Task: estimate the r2SCAN+rVV10 result for PrAlO3(01-12) [R-3c] deposited on SrZnF4(001) [I41/a].
Answer: shortest film–substrate distance 1.82 Å

Q: What does r2SCAN meta-GGA give for V2Pd4Au3 in C2/m?
A: The 44 component of the elastic stiffness tensor in Voigt notation is 66.5 GPa, the 55 component of the elastic stiffness tensor in Voigt notation is 68.6 GPa, the 66 component of the elastic stiffness tensor in Voigt notation is 42.9 GPa, the 15 component of the elastic stiffness tensor in Voigt notation is 6.3 GPa, the 25 component of the elastic stiffness tensor in Voigt notation is 16.2 GPa and the 35 component of the elastic stiffness tensor in Voigt notation is -23.4 GPa.

Q: What does r2SCAN meta-GGA give for MnNi2Pt9 in P4/mmm?
A: The electron occupation of the 3d subshell per manganese atom is 5.5, the Mn 3d-band center vs. EF (occupied states) is -2.91 eV, the electron occupation of the 3d subshell per nickel atom is 8.7, the Ni 3d-band center vs. EF (occupied states) is -1.99 eV, the electron occupation of the 5d subshell per platinum atom is 9.0 and the Pt 5d-band center vs. EF (occupied states) is -3.59 eV.

Q: What does r2SCAN meta-GGA give for Hf2Pt2Co2ZnGa in P-4m2 (pressurized to 4.5 GPa)?
A: The magnetic moment per atom is 0.38 μ_B/atom.

Q: What does r2SCAN meta-GGA give for TiAu4In in Pmmm?
A: The PDOS(EF) of titanium 3d orbitals per eV per atom of Ti is 1.42, the PDOS(EF) of gold 5d orbitals per eV per atom of Au is 0.067, the PDOS(EF) of indium 5s orbitals per eV per atom of In is 0.11 and the PDOS(EF) of indium 5p orbitals per eV per atom of In is 0.18.

Task: estimate the r2SCAN+rVV10 result for a Sr6Bi2PN(10-1) slab in P21/c (outermost layer Sr, subsurface Sr and Sr).
Answer: bulk CBM minus lowest unoccupied surface-state energy 0.25 eV and scalar surface stress ½ Tr f (positive if tensile) 0.6 N/m

Q: What does r2SCAN meta-GGA give for CaGaO(BO3) in Ccc2?
A: The D_calc is 3.26 g/cm3, the energy relative to the most stable decomposition products is 10 meV/atom and the cohesive energy is 5.92 eV per atom.

Q: What does r2SCAN meta-GGA give for Eu2Te4O11 in C2/c?
A: The B/G is 1.48, the longitudinal elastic wave velocity (vl) is 3.96 km/s, the S-wave velocity VS is 2.36 km/s, the average speed of sound is 2.61 km/s, the Debye temperature (ΘD) is 315 K and the minimum phonon thermal conductivity is 0.79 W m⁻¹ K⁻¹.

Q: What does r2SCAN meta-GGA give for Ca5MgAg4 in P4/mmm?
A: The unscreened intraband plasma energy is 5.54 eV, the lowest bare plasma energy over all polarisations is 5.00 eV, the energy of the lowest plasmon mode is 7.20 eV, the plasmonic quality factor −ε1/ε2 at 633 nm is 1.1, the absorptance averaged over the solar spectrum in the opaque limit is 28 % and the visible light transmittance of a 10 nm film is 50 %.

Q: What does r2SCAN+rVV10 give for Rb3Ac3UTe8 in R-3m?
A: The calculated bandgap energy is 0.67 eV.

Task: estimate the r2SCAN meta-GGA result for MgPdTi6S12 in C2/m.
Answer: mean net atomic charge of Mg from Bader analysis 1.71 e, mean net atomic charge of Pd from Bader analysis 0.35 e, mean net atomic charge of Ti from Bader analysis 1.79 e and mean net atomic charge of S from Bader analysis -1.07 e

Task: estimate the r2SCAN+rVV10 result for Ag2FeSbC2O4F12 in Cm.
Answer: heat of formation -1.87 eV per atom